First-principles data

Ga3AlP4 (I-42m) was studied in DFT-LDA, where its volume of the unit cell (16 atoms) equals 321.3 Å³.
Within r²SCAN+rVV10, Zr4GaN2 (Cmcm) is found to have a unit-cell volume (28 atoms) of 435.1 Å³.
Within PBE+D3(BJ), Bi<sub>5</sub>SbSe<sub>6</sub> (P3m1) is found to have a volume of the unit cell of 345.8 Å³ and a number of formula units Z of 1.
Within GGA-PBEsol, In2Se5 (I4/m) is found to have a unit cell volume (14 atoms) of 372.4 Å³ and a volume per atom of 26.60 Å³.
Within r2SCAN meta-GGA, wolframite indium orthotantalate (P2/c) is found to have a volume of the conventional unit cell (Z = 2) of 145.9 Å³.
Ca2InGe2 (P4/mbm) was studied in r2SCAN meta-GGA, where its cell volume V equals 240.1 Å³, its number of formula units Z equals 2 and its volume per atom equals 24.01 Å³.
Within PET-MAD-S 1.6 (machine-learned potential), AlV<sub>3</sub>Nb<sub>2</sub> (P6<sub>3</sub>/mmc) is found to have a cell volume V (Z = 2) of 185.5 Å³.
CrMnTlO<sub>4</sub> (P2<sub>1</sub>/m) was studied in r²SCAN+rVV10, where its cell volume equals 188.6 Å³, its number of formula units Z equals 2 and its volume per atom equals 13.47 Å³.
Within HSE06 hybrid DFT, La<sub>2</sub>SrO<sub>4</sub> (Fd-3m) is found to have a cell volume (56 atoms) of 1092 Å³.
Within r2SCAN meta-GGA, AuAgSr<sub>4</sub>N (Cmcm) is found to have a unit cell volume (28 atoms) of 842.2 Å³.
Ru<sub>2</sub>USi<sub>2</sub> (I4/mmm) was studied in revPBE, where its unit cell volume (10 atoms) equals 167.0 Å³.
Pb<sub>3</sub>Zn<sub>2</sub>S<sub>3</sub>Se<sub>2</sub> (R-3m) was studied in HISS, where its unit-cell volume (hexagonal axes) equals 689.7 Å³, its number of atoms in the cell equals 30 and its volume per atom equals 22.99 Å³.
Ag3PbS4 (I-42m) was studied in r²SCAN+rVV10, where its unit cell volume equals 385.8 Å³, its number of atoms in the cell equals 16 and its volume per atom equals 24.11 Å³.
Within r²SCAN+rVV10, H<sub>4</sub>NiO<sub>2</sub>F<sub>2</sub> (C2/m) is found to have a volume of the unit cell of 139.2 Å³, a number of atoms in the cell of 18 and a volume per atom of 7.733 Å³.
Cu<sub>2</sub>MgSiS<sub>2</sub>Se<sub>2</sub> (C2) was studied in DFT-LDA, where its cell volume V equals 312.5 Å³, its number of formula units Z equals 2 and its volume per atom equals 19.53 Å³.
Within r2SCAN meta-GGA, VNbRu<sub>2</sub>N<sub>4</sub> (Cm) is found to have a volume of the unit cell (Z = 2) of 158.4 Å³.